Computed values

According to HSE06+D3, NiPt17S36 (P-1) has a net magnetic moment of 0.00 μB per formula unit.
According to DFT (r2SCAN), Mn4ZrTiSe8 (P-1) (remark: another spin order may be lower) has a magnetic moment per formula unit of 20.00 μB.
At the r²SCAN+rVV10 level, Au2SiS4 (P2/c) shows a net magnetic moment of 0.00 μB/formula unit.
At the BLYP level, MnFePtNi (Pmmm) shows a magnetic moment per formula unit of 0.00 μB.
According to DFT (r2SCAN), CuAgAu2 (P4/mmm) has a magnetic moment of 0.00 μB/formula unit.
According to r²SCAN+rVV10, In4SnSe8 (R3m) has a total spin moment of 0.00 μB/formula unit.
At the r²SCAN+U level, BiCoOsO6 (P312) shows a magnetic moment of 2.00 μB/formula unit.
According to DFT (r2SCAN), Ti2CoPt2CuAl2 (P-4m2) (remark: not the ground state) has a total spin moment of 2.10 μB per formula unit.
According to r²SCAN+rVV10, KPO3 (Pbcm) has a magnetic moment of 0.00 μB per formula unit.
At the DFT (r2SCAN) level, Ca2ErGa3 (Cmcm) (remark: 4f moments left out) shows a magnetic moment per formula unit of 0.00 μB.
At the rev-vdW-DF2 level, TiCl3 (R-3c) shows a net moment of 1.0 μB/formula unit.
At the r²SCAN+U level, HgMnTe3O12 (P2_1/c) (remark: the magnetic order is undecided) shows a net moment per formula unit of 3.00 μB.
According to DFT-PBE, RbZn4P3 (P4/mmm) has a total magnetic moment of 0.00 μB/formula unit.
At the rev-vdW-DF2 level, Ti2NCl2 MXene shows a net magnetic moment of 0.00 μB/formula unit.
According to DFT (LDA), Ti4TaCrC4 (P3m1) has a net magnetic moment of 0.00 μB per formula unit.
At the r²SCAN+rVV10 level, CrBr3 (R-3) shows a total spin moment of 3.0 μB/formula unit.
According to r²SCAN+rVV10, anti-CdCl2-type Cs2O has a net magnetic moment of 0.00 μB per formula unit.
According to DFT (r2SCAN), AsP (P2_13) has a magnetic moment per formula unit of 0.00 μB.
According to r²SCAN+rVV10, Li3YP2 (P-3m1) has a net moment per formula unit of 0.00 μB.
At the DFT-PBEsol level, NiAs-type CrSb (remark: other calculations of this phase find no net moment) shows a total magnetic moment of 2.62 μB per formula unit.
According to DFT (LDA), Sr2RuAlO6 (Fm-3m) (remark: not the ground state) has a total spin moment per formula unit of 1.39 μB.
At the r²SCAN+rVV10 level, Li2SiSe3 (Cmc2_1) shows a magnetic moment of 0.00 μB/formula unit.
According to DFT-PBEsol, IrFeCoSi (F-43m) (remark: another spin order may be lower) has a net magnetic moment per f.u. of 4.50 μB.
According to r²SCAN+U, La9Ni5O19 (Fmm2) has a total magnetic moment of 0.00 μB/formula unit.
At the DFT-PBEsol level, U2SbN2 (I4/mmm) shows a net moment per formula unit of 3.00 μB.
At the DFT (r2SCAN) level, Co4PtCu (P-6) (remark: another spin order may be lower) shows a total magnetic moment of 8.01 μB per formula unit.
At the DFT (r2SCAN) level, Co5RhAl6 (Cmmm) shows a total magnetic moment per formula unit of 0.00 μB.
According to DFT (r2SCAN), BaMnAl6 (P4/mmm) (remark: another spin order may be lower) has a magnetic moment of 3.29 μB per formula unit.
At the DFT (r2SCAN) level, Rb2GaCl7 (P21/m) shows a magnetic moment per formula unit of 0.00 μB.
According to hybrid DFT (HSE06), Cs2Cu4ClF11 (C2) has a total spin moment per formula unit of 0.00 μB.
According to DFT (r2SCAN), Mn2NbAl (Fm-3m) has a total magnetic moment of 5.2 μB per formula unit.
At the DFT (r2SCAN) level, YNi4 (C2/m) shows a total spin moment per formula unit of 1.13 μB.